Calculations on HgSn2Sr4 (space group R-3m) with DFT-PBE yield a unit cell volume (hexagonal axes, Z = 3) of 788.8 Å³.
With DFT-HSE06, we obtain for Bi2HgSn (space group Fm-3m) a unit cell volume (16 atoms) of 452.9 Å³.
With DFT-r2SCAN, we obtain for AuIn2Mg2PdZr2 (space group P-4m2) a conventional cell volume (Z = 1) of 158.1 Å³.
With LAK, we obtain for Ta7Ir (space group Pm-3) a unit cell volume of 146.7 Å³, a number of atoms in the cell of 8 and a volume per atom of 18.34 Å³.
With DFT-r2SCAN, we obtain for BaAg5 (space group P6/mmm) a conventional cell volume (6 atoms) of 136.3 Å³.
Calculations on rhombohedral lanthanum aluminum oxide with SevenNet-l3i5+D3(BJ) (machine-learned potential) yield a cell volume V (hexagonal axes) of 327.2 Å³ and a number of atoms in the cell of 30.
With DFT-HSE06, we obtain for Hf2LiNa3S6 (space group C2/m) a cell volume of 484.3 Å³, a number of formula units Z of 2 and a volume per atom of 20.18 Å³.
With DFT-HSE06, we obtain for Gd3YO6 (space group Ia-3) a cell volume of 1242 Å³ and a number of atoms in the cell of 80.
With DFT-r2SCAN, we obtain for B2IrW2 (space group Cmmm) a cell volume V (Z = 2) of 113.0 Å³.
Calculations on Al2IrMn2PtRh2 (space group P-4m2) with SevenNet-0 (machine-learned potential) yield a conventional cell volume of 113.1 Å³ and a number of atoms in the cell of 8.
Calculations on Cu2KNaTe2 (space group P-3m1) with PET-OMAD-S (machine-learned potential) yield a cell volume V (6 atoms) of 153.7 Å³.
With DFT-r2SCAN, we obtain for Nb3SiC (space group Cmcm) a cell volume V (Z = 4) of 287.7 Å³.
With DFT-HSE06, we obtain for CNS2Sc4 (space group P2/m) a volume of the unit cell of 116.9 Å³ and a number of atoms in the cell of 8.
Calculations on V3Zr (space group P4/nmm) with DFT-PBEsol yield a cell volume (8 atoms) of 123.0 Å³ and a volume per atom of 15.37 Å³.
Calculations on rock-salt TiN (space group Fm-3m) with GFN1-xTB (tight binding) yield a conventional cell volume of 73.33 Å³ and a number of atoms in the cell of 8.
With DFT-HSE06, we obtain for Ag7CuP4 (space group P-43m) a volume of the unit cell of 216.7 Å³, a number of formula units Z of 1 and a volume per atom of 18.06 Å³.